## HfTi2AlC (space group P4/mmm)
r2SCAN results
Hf 5d electron count per atom (filled states): 3.1
mean energy of the filled hafnium 5d states measured from the Fermi level: -2.75 eV
Ti 3d electron count per atom (filled states): 2.8
mean energy of the filled titanium 3d states measured from the Fermi level: -2.12 eV
Al 3p electron count per atom (filled states): 2.5
mean energy of the filled aluminum 3p states measured from the Fermi level: -2.52 eV

## CCrY2Zn (space group P4/mmm)
r2SCAN results
N_4d(E_F) of Y in states/(eV·Y atom): 0.42
N_3d(E_F) of Cr in states/(eV·Cr atom): 0.28
N_3d(E_F) of Zn in states/(eV·Zn atom): 0.008
N_2p(E_F) of C in states/(eV·C atom): 0.060

## CrPuS3 (space group Pnma)
r2SCAN results
formation energy: -1.6 eV per atom

## CdEuMgTl (space group F-43m)
r2SCAN results
formation energy: -0.4 eV per atom

## CsInP2Rb2 (space group Ibam)
r2SCAN+rVV10 results
average net Bader charge per Cs atom: 0.66 e
average net Bader charge per Rb atom: 0.74 e
average net Bader charge per In atom: 0.76 e
average net Bader charge per P atom: -1.45 e

## LaYScTe3 (space group P21/m)
r2SCAN+rVV10 results
La 5d electron count per atom (filled states): 2.1
La 4f electron count per atom (filled states): 0.2
mean energy of the filled lanthanum 4f states measured from the Fermi level: -2.16 eV
Y 4d electron count per atom (filled states): 2.1
Sc 3d electron count per atom (filled states): 2.0
mean energy of the filled scandium 3d states measured from the Fermi level: -1.55 eV

## ZnInGaSe3Te (space group P1)
PBEsol results
electron band mass: 0.12 m_0

## Ca4GeSe5 (space group I4), at 300 K
r2SCAN+rVV10 results
median mean free path of heat carriers: 14 nm
v_median of heat-carrying phonons: 2.3 km s⁻¹
thermal-conductivity-weighted median phonon lifetime: 6.2 ps